Simulation summary

| Crystal | Symmetry | Case | Theory | Calculated E$_{g}$ [eV] |
|---|---|---|---|---|
| ordered CsBa$_{0.25}$Sr$_{0.75}$Bi | I$\bar{4}$2m, no. 121 | +0.8% isotropic strain within the (001) plane | GLLB-SC | 2.13 |
| YMo$_{2}$Si$_{2}$C | P4/mmm, no. 123 | - | r²SCAN | 0.00 |